Simulation summary

We ran r²SCAN+rVV10 with HSE06 band edges on Ge3N4(10-10) with a Mg(10-11) overlayer (remark: this method failed a lab check: a barrier's change between two metals on one substrate) and found that its n-type Schottky barrier height is 1.12 eV and its p-type Schottky barrier height is 2.70 eV.

We ran r²SCAN+rVV10 with HSE06 band edges on SrZn2As2(10-11) with an Au(111) overlayer (remark: this method failed a lab check: a barrier's change between two metals on one substrate) and found that its n-type Schottky barrier height is 0.807 eV and its p-type Schottky barrier height is 0.280 eV.

When Li3TaO4(001) with a NiSi(111) overlayer is calculated with r²SCAN+rVV10 with HSE06 band edges (remark: this method failed a lab check: a barrier's change between two metals on one substrate), the n-type Schottky barrier height is 2.13 eV and the p-type Schottky barrier height is 4.03 eV.

We ran r²SCAN with HSE06 band edges on ScGe in contact with AlAs(001) (remark: this method failed its lab check) and found that its n-type Schottky barrier height is 0.37 eV and its p-type Schottky barrier height is 1.62 eV.

When CoSi2(001)/Si(001) interface (sevenfold) with interstitial Cu (impurity sheet density 1.69×10¹⁴ cm⁻²) is calculated with DFT-HSE06 (remark: another sort of site lies lower; a lone dopant may differ; an idealized interface; the same calculation in r2SCAN failed its lab check), the barrier height for electrons (Φ_B,n) is 0.67 eV and the p-type Schottky barrier height is 0.48 eV.

We ran r²SCAN with HSE06 band edges on ScNi2Ga in contact with O-terminated diamond(001) (remark: this method failed its lab check) and found that its n-type Schottky barrier height is 3.36 eV and its p-type Schottky barrier height is 1.94 eV.

When Mg2V2O7(001) with a hexagonal C(0001) overlayer is calculated with r²SCAN+rVV10 with HSE06 band edges (remark: this method failed a lab check: a barrier's change between two metals on one substrate), the n-type Schottky barrier height is 0.622 eV and the p-type Schottky barrier height is 3.60 eV.

When NbIr in contact with AlN(000-1) is calculated with r²SCAN with HSE06 band edges (remark: this method failed its lab check), the n-type Schottky barrier height is 1.77 eV and the p-type Schottky barrier height is 3.84 eV.

We ran r²SCAN+rVV10 with HSE06 band edges on CaZnF4(112) with an Al(111) overlayer (remark: this method failed a lab check: a barrier's change between two metals on one substrate) and found that its n-type Schottky barrier height is 1.41 eV and its p-type Schottky barrier height is 6.41 eV.

We ran r²SCAN+rVV10 with HSE06 band edges on Ag2ZnSnS4(001) with a Pt(100) overlayer (remark: this method failed a lab check: a barrier's change between two metals on one substrate) and found that its n-type Schottky barrier height is 0.0908 eV and its p-type Schottky barrier height is 1.23 eV.

We ran r²SCAN+rVV10 with HSE06 band edges on MgBr2(0001) with a TmTl(111) overlayer (remark: this method failed a lab check: a barrier's change between two metals on one substrate; 4f levels left out) and found that its n-type Schottky barrier height is 0.0514 eV and its p-type Schottky barrier height is 5.41 eV.

When GdSi2 in contact with ZnO(000-1) is calculated with r²SCAN with HSE06 band edges (remark: this method failed its lab check; 4f levels left out), the n-type Schottky barrier height is -0.75 eV and the p-type Schottky barrier height is 3.25 eV.

We ran r²SCAN with HSE06 band edges on LuSi in contact with Si(110), with Li segregated at the interface (remark: this method failed its lab check) and found that its n-type Schottky barrier height is 0.50 eV and its p-type Schottky barrier height is 0.62 eV.

When Nb4N5 in contact with 6H-SiC(0001) is calculated with r²SCAN with HSE06 band edges (remark: this method failed its lab check), the n-type Schottky barrier height is 0.94 eV and the p-type Schottky barrier height is 1.97 eV.

When KF(100) with a LaCu2(0001) overlayer, fit 2 is calculated with r²SCAN+rVV10 with HSE06 band edges (remark: this method failed a lab check: a barrier's change between two metals on one substrate), the n-type Schottky barrier height is 2.96 eV and the p-type Schottky barrier height is 5.44 eV.

When Hf5Sn3 in contact with 3C-SiC(001) is calculated with r²SCAN with HSE06 band edges (remark: this method failed its lab check), the n-type Schottky barrier height is 0.45 eV and the p-type Schottky barrier height is 1.77 eV.

We ran r²SCAN with HSE06 band edges on HfRh3 in contact with CdTe(110) (remark: this method failed its lab check) and found that its n-type Schottky barrier height is 0.22 eV and its p-type Schottky barrier height is 1.03 eV.

We ran r²SCAN+rVV10 with HSE06 band edges on Ga2AsP(001) [zincblende (100)] with a Hf3Si2(100) overlayer (remark: this method failed a lab check: a barrier's change between two metals on one substrate) and found that its n-type Schottky barrier height is 1.07 eV and its p-type Schottky barrier height is 0.69 eV.

When R-3m Bi(0001) on Fm-3m HgF2(111) is calculated with r²SCAN+rVV10 with HSE06 band edges (remark: this method failed a lab check: a barrier's change between two metals on one substrate), the n-type Schottky barrier height is -0.202 eV and the p-type Schottky barrier height is 2.69 eV.

We ran r²SCAN+rVV10 with HSE06 band edges on 1L GaSe in contact with ZrN(100) (remark: the sheet didn't stay whole; this method failed a lab check: a barrier's change between two contacts, against spectra) and found that its n-type Schottky barrier height is 0.480 eV and its p-type Schottky barrier height is 2.51 eV.

We ran r²SCAN+rVV10 with HSE06 band edges on Ag(001) on CaTiO3(001) (orthorhombic perovskite structure) and found that its n-type Schottky barrier height is 0.29 eV.

We ran r²SCAN+rVV10 with HSE06 band edges on Cu2CdGeSe4(001) with a Ni3Ge(100) overlayer (remark: this method failed a lab check: a barrier's change between two metals on one substrate) and found that its n-type Schottky barrier height is 0.15 eV and its p-type Schottky barrier height is 0.68 eV.

When Fm-3m Cu(111) on Pm-3m Ca3PN(110) is calculated with r²SCAN+rVV10 with HSE06 band edges (remark: this method failed a lab check: a barrier's change between two metals on one substrate), the n-type Schottky barrier height is 1.64 eV and the p-type Schottky barrier height is -0.02 eV.

We ran r²SCAN with HSE06 band edges on TiAl2 on c-BN(001) (remark: this method failed its lab check) and found that its n-type Schottky barrier height is 2.80 eV and its p-type Schottky barrier height is 2.99 eV.